DFT results

## Rb2NaHgCl5 in Cmc21
r²SCAN+rVV10 results
average volume of rubidium atoms by Bader partitioning: 27.4 Å3
average volume of sodium atoms by Bader partitioning: 9.8 Å3
average volume of mercury atoms by Bader partitioning: 20.9 Å3
average volume of chlorine atoms by Bader partitioning: 34.0 Å3

## C2H6BaN8O4 in C2/c, conduction electrons
r²SCAN+SOC results
300 K Seebeck coefficient when doped to 1e+18 carriers per cubic centimeter: -717 μV K⁻¹
300 K Seebeck coefficient when doped to 1e+19 carriers per cubic centimeter: -519 μV K⁻¹
300 K Seebeck coefficient when doped to 1e+20 carriers per cubic centimeter: -321 μV K⁻¹
300 K Seebeck coefficient when doped to 1e+21 carriers per cubic centimeter: -124 μV K⁻¹

## Cu2Cd0.5Zn0.5GeSe4 in I-42m, configurationally random alloy
HSE06 results
calculated band gap in the presence of spin-orbit coupling: 0.79 eV
calculated band-gap bowing: -0.04 eV

## In5Se in P4/mmm
r²SCAN results
elastic constant C11: 62.5 GPa
elastic constant C12: 25.0 GPa
elastic constant C13: 20.3 GPa
elastic constant C33: 49.3 GPa
elastic constant C44: 9.0 GPa
elastic constant C66: 3.8 GPa

## Hf3Cr2In3 in Immm, FM state
optB88-vdW results
magnetization M: 0.53 μB/atom

## C15H10CdO6 in P2/c, N_O, 4g (0.07, 0.16, 0.97)
r²SCAN+rVV10 with HSE06 band edges results
0–0 transition energy for hole capture starting from charge state -1: 1.74 eV
crossing-point barrier for nonradiative multiphonon hole capture by the center in charge state -1: 0.05 eV

## α-Al2O3 in R-3c, electrons
r²SCAN+SOC results
maximum S²σ/τ at room temperature: 2.6 ×10¹⁰ W/(m K² s)
maximum S²σ/τ at 600 K: 7.3 ×10¹⁰ W/(m K² s)
maximum S²σ/τ at 900 K: 13 ×10¹⁰ W/(m K² s)

## CdZn15Nb8N24 in P1
r²SCANh results
magnetization M: 0.00 μB/atom

## Ni3Cu2Pb in P4/nmm
r²SCAN results
remark: the magnetic order is undecided
magnetization M: 0.31 μB/atom

## SrCuTeF in P4/nmm, V_F, under the most favorable growth conditions for the defect
r²SCAN with HSE06 band edges results
energy of defect formation with the Fermi level at the gap centre: 2.18 eV

## C6H8Be2F6N4 in C2/c
r²SCAN+rVV10 results
principal component of the electric field gradient at the beryllium site: -0.27 ×10²¹ V/m²
asymmetry parameter of the electric field gradient at Be: 0.85
Be quadrupolar coupling constant CQ (absolute value): 0.344 MHz
highest NQR transition frequency for Be: 0.192 MHz

## Ta2Pd in P4/nmm
r²SCAN results
imaginary dielectric function ε2 (interband only) at 3 eV: 17
imaginary dielectric function ε2 (interband only) at 5 eV: 12

## Ba3Sr4Ca5 in P-1
r²SCAN results
elastic constant C24: 0.5 GPa
elastic constant C25: -1.0 GPa
elastic constant C26: -1.2 GPa
elastic constant C34: -1.0 GPa
elastic constant C35: 0.2 GPa
elastic constant C36: 0.5 GPa

## K6CoS4 in P63mc
r²SCAN+rVV10 shifted to the HSE06 gap results
long-wavelength index of refraction: 1.85
electronic part of the relative permittivity (εel): 3.43
RI at 589 nm: 1.92
long-wavelength birefringence: 0.012
birefringence Δn at 589 nm: 0.020
Abbe no.: 14

## Co4AgGa5 in P4/mmm
r²SCAN results
d ln M/d ln V: 1.87
bulk modulus (K): 146 GPa

## Li3MnV(P2O7)2 in P1
HSE06 results
calculated lowest direct bandgap: 3.31 eV

## β-Ga2O3 in C2/m, Al on Ga's site next to interstitial O
HSE06 results
(0/1+) thermodynamic transition level above the valence band edge: 1.46 eV
(0/1+) thermodynamic transition level below the conduction band edge: 2.72 eV
(2-/0) thermodynamic transition level above the valence band edge: 3.26 eV
(2-/0) thermodynamic transition level below the conduction band edge: 0.93 eV

## Na4Au2BiAs in Amm2
r²SCAN results
average volume of sodium atoms by Bader partitioning: 10.5 Å3
average volume of gold atoms by Bader partitioning: 33.3 Å3
average volume of bismuth atoms by Bader partitioning: 49.0 Å3
average volume of arsenic atoms by Bader partitioning: 39.3 Å3

## Pb2TiO4 in P4/nmm
r²SCAN+rVV10 results
atomic volume: 16.9 Å3/atom

## Ga4P3Sb in Cm
HSE06 results
formation energy per atom: -0.40 eV/atom

## filled skutterudite BaPt4Ge12, Al_Pt, 1 in every 8 substituted
r²SCAN results
substitution energy E_sub: 1.51 eV

## rhombohedral DyOF, Cl_O
HSE06 results
remark: 4f levels left out
(0/1+) thermodynamic transition level above the valence band edge: 5.63 eV
(0/1+) thermodynamic transition level below the conduction band edge: 1.03 eV
(1-/0) thermodynamic transition level above the valence band edge: 5.80 eV
(1-/0) thermodynamic transition level below the conduction band edge: 0.86 eV

## Nb3WAl2C2 in P3m1
rev-vdW-DF2 results
DOS within ~0.4 eV of EF: 0.382 states/eV per atom

## ZnSnO in P3m1
r²SCAN+rVV10 results
formation energy per atom: -1.04 eV/atom